First-principles data

| formula | theory | remark | result |
|---|---|---|---|
| orthorhombic lanthanum chromite (001) deposited on silicon carbide (110) (F4̄3m) | r²SCAN+rVV10 with HSE06 band edges | - | valence-band edge of LaCrO₃ above that of SiC -1.67 eV; conduction-band edge of LaCrO₃ above that of SiC 0.51 eV |
| cubic barium sulfide (100) deposited on hexagonal lanthanum bromide (112̄0) | r²SCAN+rVV10 with HSE06 band edges | - | valence-band edge of BaS above that of LaBr₃ 2.54 eV; conduction-band edge of BaS above that of LaBr₃ 1.20 eV |
| P-62m CaP(10-10) on R-3m TlSbTe2(0001) | r²SCAN+rVV10 with HSE06 band edges | - | valence-band edge of CaP above that of TlSbTe₂ -0.22 eV |
| tetragonal AlGaAs₂(112) [zincblende (110)] deposited on cubic RbHgF₃(110) | r²SCAN+rVV10 with HSE06 band edges | - | valence-band edge of AlGaAs₂ above that of RbHgF₃ 1.94 eV; conduction-band edge of AlGaAs₂ above that of RbHgF₃ 1.46 eV |
| orthorhombic LiC(112) deposited on tetragonal AlInP₂(100) [zincblende (110)], coincidence cell 3 | r²SCAN+rVV10 with HSE06 band edges | - | valence-band edge of LiC above that of AlInP₂ -2.73 eV; conduction-band edge of LiC above that of AlInP₂ -0.270 eV |
| hexagonal gallium nitride (0001)A deposited on trigonal SrMg₂N₂(0001), coincidence cell 2 | r²SCAN+rVV10 with HSE06 band edges | - | valence-band edge of GaN above that of SrMg₂N₂ -0.178 eV; conduction-band edge of GaN above that of SrMg₂N₂ 0.0760 eV |
| Fm-3m NaCl(100) on Pnma SrHfO3(010) | r²SCAN+rVV10 with HSE06 band edges | - | valence-band edge of NaCl above that of SrHfO₃ -0.366 eV; conduction-band edge of NaCl above that of SrHfO₃ 0.578 eV |
| R-3c AlF3(10-14) on I41/amd ScVO4(101) | r²SCAN+rVV10 with HSE06 band edges | - | valence-band edge of AlF₃ above that of ScVO₄ -3.26 eV; conduction-band edge of AlF₃ above that of ScVO₄ 3.34 eV |
| Fm-3m BaF2(111) on F-43m AlSb(111)B, fit 2 | r²SCAN+rVV10 with HSE06 band edges | - | valence-band edge of BaF₂ above that of AlSb -5.17 eV; conduction-band edge of BaF₂ above that of AlSb 2.11 eV |
| rhombohedral sodium azide (011̄2) deposited on tetragonal tin dioxide (101) | r²SCAN+rVV10 with HSE06 band edges | - | valence-band edge of NaN₃ above that of SnO₂ 0.751 eV; conduction-band edge of NaN₃ above that of SnO₂ 3.13 eV |
| hexagonal gallium nitride (101̄0) deposited on rhombohedral boron(011̄2) | r²SCAN+rVV10 with HSE06 band edges | - | valence-band edge of GaN above that of B -1.80 eV; conduction-band edge of GaN above that of B -0.66 eV |
| cubic SnF₃(100) deposited on cubic DyNiSb(100) | r²SCAN+rVV10 with HSE06 band edges | 4f levels left out | valence-band edge of SnF₃ above that of DyNiSb -3.27 eV; conduction-band edge of SnF₃ above that of DyNiSb 0.270 eV |
| cubic gallium phosphide (110) deposited on cubic ruthenium monosilicide (110) | r²SCAN+rVV10 with HSE06 band edges | - | valence-band edge of GaP above that of RuSi -0.98 eV; conduction-band edge of GaP above that of RuSi 0.54 eV |
| rhombohedral RbDyS₂(0001) deposited on tetragonal digallium pentatelluride (100) | r²SCAN+rVV10 with HSE06 band edges | 4f levels left out | valence-band edge of RbDyS₂ above that of Ga₂Te₅ 0.95 eV; conduction-band edge of RbDyS₂ above that of Ga₂Te₅ 2.60 eV |
| tetragonal barium tungstate (001) deposited on hexagonal molybdenum diselenide (0001) | r²SCAN+rVV10 with HSE06 band edges | - | valence-band edge of BaWO₄ above that of MoSe₂ -2.69 eV; conduction-band edge of BaWO₄ above that of MoSe₂ 2.13 eV |
| tetragonal niobium dioxide (100) deposited on tetragonal silver indium selenide (101) | r²SCAN+rVV10 with HSE06 band edges | - | valence-band edge of NbO₂ above that of AgInSe₂ -0.131 eV; conduction-band edge of NbO₂ above that of AgInSe₂ 0.503 eV |
| F-43m ZnS(110) on P3121 Te(10-10) | r²SCAN+rVV10 with HSE06 band edges | - | valence-band edge of ZnS above that of Te -1.62 eV; conduction-band edge of ZnS above that of Te 1.37 eV |
| triclinic Bi₄O₇(010) deposited on trigonal AgScSe₂(0001) | r²SCAN+rVV10 with HSE06 band edges | - | valence-band edge of Bi₄O₇ above that of AgScSe₂ -1.36 eV; conduction-band edge of Bi₄O₇ above that of AgScSe₂ -0.622 eV |
| P21/c HfO2(10-1) on R-3m MgCN2(01-12) | r²SCAN+rVV10 with HSE06 band edges | - | valence-band edge of HfO₂ above that of MgCN₂ -0.68 eV; conduction-band edge of HfO₂ above that of MgCN₂ -0.04 eV |
| tetragonal zinc fluoride (110) deposited on cubic TmNiSb(110) | r²SCAN+rVV10 with HSE06 band edges | 4f levels left out | valence-band edge of ZnF₂ above that of TmNiSb -5.09 eV; conduction-band edge of ZnF₂ above that of TmNiSb 0.677 eV |
| cubic strontium oxide (100) deposited on orthorhombic cesium lead bromide (010) | r²SCAN+rVV10 with HSE06 band edges | - | valence-band edge of SrO above that of CsPbBr₃ -0.640 eV; conduction-band edge of SrO above that of CsPbBr₃ 2.47 eV |
| cubic ceria(110) deposited on cubic gallium phosphide (110) | r²SCAN+rVV10 with HSE06 band edges | - | valence-band edge of CeO₂ above that of GaP -2.58 eV; conduction-band edge of CeO₂ above that of GaP -1.32 eV |
| cubic YNiSb(110) deposited on orthorhombic Cs₂P₃(111), coincidence cell 2 | r²SCAN+rVV10 with HSE06 band edges | - | valence-band edge of YNiSb above that of Cs₂P₃ 0.801 eV; conduction-band edge of YNiSb above that of Cs₂P₃ -0.187 eV |
| tetragonal zinc germanium arsenide (101) deposited on tetragonal magnesium silicon arsenide (101), coincidence cell 2 | r²SCAN+rVV10 with dielectric-dependent hybrid r²SCAN band edges | not checked against measurements | valence-band edge of ZnGeAs₂ above that of MgSiAs₂ 0.76 eV; conduction-band edge of ZnGeAs₂ above that of MgSiAs₂ -0.24 eV |
| Fm-3m MgO(100) on P21/m HfSe3(001) | r²SCAN+rVV10 with HSE06 band edges | - | valence-band edge of MgO above that of HfSe₃ -0.781 eV; conduction-band edge of MgO above that of HfSe₃ 5.09 eV |
| tetragonal zinc tin arsenide (100) deposited on cubic copper(I) iodide (100), coincidence cell 2 | HSE06 hybrid DFT | not checked against measurements | valence-band edge of ZnSnAs₂ above that of CuI -0.33 eV; conduction-band edge of ZnSnAs₂ above that of CuI -2.21 eV |
| tetragonal Ba₂ZrS₄(001) deposited on tetragonal AlGaAs₂(001) [zincblende (100)] | r²SCAN+rVV10 with HSE06 band edges | - | valence-band edge of Ba₂ZrS₄ above that of AlGaAs₂ -1.78 eV; conduction-band edge of Ba₂ZrS₄ above that of AlGaAs₂ -2.17 eV |
| P-3m1 CaO2H2(0001) on P-3m1 SrMg2N2(0001) | r²SCAN+rVV10 with HSE06 band edges | - | valence-band edge of CaO₂H₂ above that of SrMg₂N₂ -2.39 eV; conduction-band edge of CaO₂H₂ above that of SrMg₂N₂ 0.806 eV |
| cubic aluminum arsenide (110) deposited on cubic magnesium aluminate (110) | r²SCAN+rVV10 with HSE06 band edges | - | valence-band edge of AlAs above that of MgAl₂O₄ 3.80 eV; conduction-band edge of AlAs above that of MgAl₂O₄ -1.49 eV |
| C2/m As2Te3(100) on Cmcm BaCu4S3(010) | r²SCAN+rVV10 with HSE06 band edges | - | valence-band edge of As₂Te₃ above that of BaCu₄S₃ -0.27 eV; conduction-band edge of As₂Te₃ above that of BaCu₄S₃ -0.47 eV |
| Pna21 BeSiN2(010) on Pm-3m Ca3BiN(110) | r²SCAN+rVV10 with HSE06 band edges | - | valence-band edge of BeSiN₂ above that of Ca₃BiN -3.53 eV; conduction-band edge of BeSiN₂ above that of Ca₃BiN 2.26 eV |
| titanium dioxide (110) (P4₂/mnm) deposited on gallium selenide (0001) (P6̄m2) | r²SCAN+rVV10 with HSE06 band edges | - | valence-band edge of TiO₂ above that of GaSe -2.39 eV; conduction-band edge of TiO₂ above that of GaSe -0.792 eV |